{"formula": "MgVRh2", "sg": "Fm-3m", "xc": "r2SCAN meta-GGA", "real part of the dielectric function at 633 nm": 3.7, "optical dielectric constant (imaginary part, 633 nm)": 23}
{"formula": "Ca-Mg-Pd compound CaMg₄Pd₅", "sg": "P4/mmm", "xc": "r2SCAN meta-GGA", "real part of the dielectric function at 633 nm": -11, "optical dielectric constant (imaginary part, 633 nm)": 10}
{"formula": "Ca₂Rh₅Ge₄ (calcium rhodium germanide)", "sg": "Fmmm", "xc": "r2SCAN meta-GGA", "real part of the dielectric function at 633 nm": -2.3, "optical dielectric constant (imaginary part, 633 nm)": 13}
{"formula": "Mn-Ni compound Mn₂Ni", "sg": "I4₁/amd", "xc": "r2SCAN meta-GGA", "real part of the dielectric function at 633 nm": 5.9, "optical dielectric constant (imaginary part, 633 nm)": 33}
{"formula": "Sc₂CO", "sg": "C2/c", "xc": "r2SCAN meta-GGA", "real part of the dielectric function at 633 nm": 7.9, "optical dielectric constant (imaginary part, 633 nm)": 7.6}
{"formula": "Mg3Ag3Zn2", "sg": "Immm", "xc": "r2SCAN meta-GGA", "real part of the dielectric function at 633 nm": -21, "optical dielectric constant (imaginary part, 633 nm)": 20}
{"formula": "Ir-In compound Ir₅In₇", "sg": "I4mm", "xc": "r2SCAN meta-GGA", "real part of the dielectric function at 633 nm": -4.2, "optical dielectric constant (imaginary part, 633 nm)": 18}
{"formula": "YIrP", "sg": "P213", "xc": "r2SCAN meta-GGA", "real part of the dielectric function at 633 nm": 9.6, "optical dielectric constant (imaginary part, 633 nm)": 21}
{"formula": "Sc-Ir-Pt compound Sc₄Ir₃Pt", "sg": "P4/mmm", "xc": "r2SCAN meta-GGA", "real part of the dielectric function at 633 nm": -7.9, "optical dielectric constant (imaginary part, 633 nm)": 11}
{"formula": "V-Cr-Zn compound VCrZn₄", "sg": "F-43m", "xc": "r2SCAN meta-GGA", "real part of the dielectric function at 633 nm": 18, "optical dielectric constant (imaginary part, 633 nm)": 26}
{"formula": "Sc5Ir4Cu", "sg": "P4/mmm", "xc": "r2SCAN meta-GGA", "real part of the dielectric function at 633 nm": -9.1, "optical dielectric constant (imaginary part, 633 nm)": 12}
{"formula": "ZrNb₂C₃ (zirconium niobium carbide)", "sg": "Immm", "xc": "r2SCAN meta-GGA", "real part of the dielectric function at 633 nm": 0.46, "optical dielectric constant (imaginary part, 633 nm)": 7.9}
{"formula": "YSc₄Se₅ (yttrium scandium selenide)", "sg": "Immm", "xc": "r2SCAN meta-GGA", "real part of the dielectric function at 633 nm": -3.7, "optical dielectric constant (imaginary part, 633 nm)": 2.7}
{"formula": "Ba₅ScS₆ (barium scandium sulfide)", "sg": "C2/m", "xc": "r²SCAN+rVV10", "real part of the dielectric function at 633 nm": 3.8, "optical dielectric constant (imaginary part, 633 nm)": 0.27}
{"formula": "Sr₂Pd₆SnAs (strontium palladium tin arsenide)", "sg": "R-3m", "xc": "r2SCAN meta-GGA", "real part of the dielectric function at 633 nm": -0.23, "optical dielectric constant (imaginary part, 633 nm)": 17}
{"formula": "NbPdGa", "sg": "P63/mmc", "xc": "r2SCAN meta-GGA", "real part of the dielectric function at 633 nm": -0.43, "optical dielectric constant (imaginary part, 633 nm)": 25}
{"formula": "Rh-Ga-Al compound Rh₆Ga₅Al", "sg": "Immm", "xc": "r2SCAN meta-GGA", "real part of the dielectric function at 633 nm": 4.2, "optical dielectric constant (imaginary part, 633 nm)": 13}
{"formula": "Sc-Ru-Al compound Sc₂RuAl", "sg": "P4/mmm", "xc": "r2SCAN meta-GGA", "real part of the dielectric function at 633 nm": 9.2, "optical dielectric constant (imaginary part, 633 nm)": 25}
{"formula": "Ca₂RuRhGe₂ (calcium ruthenium rhodium germanide)", "sg": "P-4m2", "xc": "r2SCAN meta-GGA", "real part of the dielectric function at 633 nm": 2.3, "optical dielectric constant (imaginary part, 633 nm)": 17}
{"formula": "Hf4Ni3Ir", "sg": "Pmm2", "xc": "r2SCAN meta-GGA", "real part of the dielectric function at 633 nm": -2.8, "optical dielectric constant (imaginary part, 633 nm)": 20}
{"formula": "RuCuP (ruthenium copper phosphide)", "sg": "Pmn2₁", "xc": "r2SCAN meta-GGA", "real part of the dielectric function at 633 nm": 2.0, "optical dielectric constant (imaginary part, 633 nm)": 19}
{"formula": "PdPt₅P (palladium platinum phosphide)", "sg": "P4/mmm", "xc": "r2SCAN meta-GGA", "real part of the dielectric function at 633 nm": -7.1, "optical dielectric constant (imaginary part, 633 nm)": 20}
{"formula": "La5Y3S8", "sg": "R-3m", "xc": "r2SCAN meta-GGA", "real part of the dielectric function at 633 nm": -4.1, "optical dielectric constant (imaginary part, 633 nm)": 2.3}
{"formula": "AuTi₄SbN₂", "sg": "P-6m2", "xc": "r2SCAN meta-GGA", "real part of the dielectric function at 633 nm": -0.51, "optical dielectric constant (imaginary part, 633 nm)": 25}